At the DFT-r2SCAN level, Mg2MnGaN4 (Pmn21) shows a max. atomic spin moment m_s of 1.708 μ_B.

At the r²SCAN+rVV10 level, Sr₈Sb₅Br (I-4) shows an E_above_hull of 7 meV per atom, a cohesion energy of 3.63 eV per atom, a density of 4.71 g/cc and a formation energy with SOC of -1.418 eV per atom.

At the DFT-r2SCAN level, Ce5AgSn3 (P63/mcm) shows a N(E_F) with SOC of 0.77 per eV per atom.

According to r²SCAN+rVV10, Sc₃AgAl₂ (P4/mmm) has a formation energy from the elements of -0.42 eV per atom.

According to PBEsol+SOC, Nb2Sn (I4/mmm) has a ħΩ_p of 4.0 eV, a ⟨v_F²⟩^(1/2) of 0.49 ×10⁶ m/s, an Allen–Dynes logarithmically averaged phonon energy of 19 meV, a λ-weighted rms phonon frequency √⟨ω²⟩ of 21 meV, a product λ⟨ω²⟩ of electron-phonon coupling strength and mean-square phonon energy of 130 meV² and a phonon energy ħω where cumulative λ(ω) reaches λ/2 of 21 meV.

At the DFT-r2SCAN level, Ba₃Ag₃In (Cmcm) shows a cell volume per atom of 33.0 Å3/atom.

According to r²SCAN+SOC, Cs3AuGe4 (Pmmn) (remark: The undoped crystal's own electrons and holes change the coefficient by 10 μV/K or more up to 10¹⁸ per cm³ at 900 K, and the second set's often at heavier doping and lower temperature too. Those values hang on the gap, and on giving electrons and holes the same relaxation time. r2SCAN usually makes a gap too narrow. HSE06 gives these bands a gap of 1.24 eV) has an intrinsic thermopower at 600 K with a scattering rate proportional to the density of states of -371 μV/K and an intrinsic thermopower at 900 K with a scattering rate proportional to the density of states of -219 μV/K.

According to DFT-r2SCAN, La₅Sc₄Sn₄ (I4/m) has a d_NN(Sc–Sn) of 3.01 Å and a d_NN(La–Sn) of 3.38 Å.

According to DFT-r2SCAN, a neutral F vacancy in Ag2MgGaF7 (Imma) (site 8h at 0 0.09 0.28, F-rich) has a defect formation energy of 4.24 eV.

According to r²SCAN+U, EuNiF₅ (C2/c) has a m* of holes at 2° from the normal to (100) of 6.1 m_e and a b-axis hole mass m_h,b of 48 m_e.

According to DFT-r2SCAN, Zn2Si2P3Sb (C2) has a cell volume per atom of 20.8 Å3/atom.

At the r²SCAN+rVV10 level, K₂CuBr₂Cl₂ (Cmmm) shows an E_above_hull of 17 meV per atom, a cohesion energy of 3.13 eV per atom and a density of 2.94 g/cc.

According to DFT-r2SCAN, BaEuAg2S2F2 (P4mm) has an α_s (opaque sample) of 83 %, a visible light transmission (VLT) through a 10 nm film of 86 %, a bandwidth of hyperbolic dispersion of 0.00 eV and an average interband dielectric loss factor ε″ over the 800–2500 nm band of 0.99.

At the r²SCAN+rVV10 level, C16H14N2O10 (P-1) shows an E_above_hull of 209 meV per atom, a cohesion energy of 5.12 eV per atom and a density of 1.67 g/cc.

At the r²SCAN+rVV10 level, cubic LaN(100)/monoclinic Y₂MoO₆(100) shows a W_sep of 1.38 J m-2, a smallest cross-interface atomic separation of 2.41 Å and an interface dipole potential step ΔV of -1.31 eV.

According to DFT-r2SCAN, CaIrSi₃ (I4mm) has a R at λ = 450 nm of 51 %, a R at λ = 550 nm of 55 %, a R at λ = 633 nm of 60 % and a R at λ = 650 nm of 61 %.

According to HISS, Ga₄Sn₃GeSe₄ (Cm) (remark: doubtful: it includes the strain energy of another functional's geometry) has a mixing energy relative to GaGeSe and GaSnSe in the R-3m structure of 2.497 meV per atom.

At the r²SCAN+rVV10 level, RbLiSnSe₃ (P2₁/m) shows a b-axis hole mass m_h,b of 0.38 m_e, a hole effective mass at 2° from [101] of 2.3 m_e and a hole effective mass at 2° from [10−1] of 16 m_e.

At the r²SCAN+D3(BJ) level, C2F6Hg2O6S2 (P-1) (at 1.5 GPa) (remark: doubtful) shows an electron effective mass m* of 6.38 m_e.

At the DFT-r2SCAN level, SmEuCuS₃ (Pnma) shows a second-order elastic constant C44 of 42.7 GPa, a second-order elastic constant C55 of 27.5 GPa and a second-order elastic constant C66 of 37.4 GPa.

According to DFT-r2SCAN, Sr₃Au₄ (R-3) has a formation energy from the elements of -0.79 eV per atom.

At the DFT-r2SCAN level, YMg2Pd4Al (R-3m) shows a cell volume per atom of 16.9 Å3/atom.

At the DFT-r2SCAN level, CsSrNbO₄ (P2₁/m) shows a formation energy from the elements of -2.81 eV per atom.

At the MACE-MPA-0 (machine-learned potential) level, In5Al3P8 (Cm) shows a B_0 of 80 GPa.